{"compound": "R-3m KDyS2 (0001)/Pn-3m SiC2N4 (100) junction", "method": "r2SCAN+rVV10", "work of separation W_sep [J/m2]": 0.34, "shortest film–substrate distance [Å]": 2.76, "potential step due to the interface dipole [eV]": -3.86}
{"compound": "Zn2Au2Cu5", "space_group": "C2, no. 5", "method": "r²SCAN", "mean Cu Bader volume [Å³]": 11.9, "mean Au Bader volume [Å³]": 18.7, "mean Zn Bader volume [Å³]": 11.5}
{"compound": "FeV2Si", "space_group": "Ama2, no. 40", "method": "r²SCAN", "net magnetic moment μ [μB per atom]": 0.00}
{"compound": "interface between Au (111) and β-gallia-type Ga2O3 (100)", "method": "r2SCAN+rVV10", "remark": "this method failed a lab check: a work of adhesion's change between two substrates", "work of separation W_sep [J/m2]": 0.65, "interfacial work of adhesion (bounded above by 2γ of the metal) [J/m2]": 0.65, "wetting angle θ [degrees]": 118}
{"compound": "W8NbTa3", "space_group": "P3m1, no. 156", "method": "HSE06", "density of states within about 0.4 eV of the Fermi energy [states/eV per atom]": 0.430}
{"compound": "RuIr2", "space_group": "P-3m1", "method": "r²SCAN", "calculated fundamental gap including spin–orbit effects [eV]": 0.00}
{"compound": "ScPbCsTe3", "space_group": "P21/m, no. 11", "method": "r2SCAN+rVV10", "electric field gradient Vzz at Sc [×10²¹ V/m²]": -0.86, "(Vxx − Vyy)/Vzz at the Sc site": 0.58, "magnitude of e²qQ/h at the Sc site [MHz]": 4.56, "position of the highest-frequency peak in the scandium NQR spectrum [MHz]": 0.943}
{"compound": "Na2K2SeTe", "space_group": "P4mm, no. 99", "method": "r²SCAN", "remark": "doubtful", "directionally averaged hole effective mass (harmonic mean) [m0]": 0.872}
{"compound": "CaFeTeO6", "space_group": "P-31c", "method": "HSE06", "calculated band gap [eV]": 1.62}
{"compound": "AuLa2S4", "space_group": "P21/c, no. 14", "method": "r²SCAN", "first-neighbor distance r(S–S) [Å]": 2.09, "nearest-neighbour bond length d(Au–S) [Å]": 2.35, "nearest-neighbour bond length d(La–S) [Å]": 2.86}
{"compound": "Co2PdPt5", "space_group": "I4/mmm", "method": "MACE-MPA-0 (machine-learned potential)", "remark": "without LO-TO splitting", "top zone-centre optical mode [cm-1]": 225}
{"compound": "Cl", "space_group": "Cmce, no. 64", "system": "at 6 GPa", "method": "G0W0+BSE", "binding energy Eb of the lowest-energy direct exciton [eV]": 1.670, "n_BSE(589 nm)": 2.087}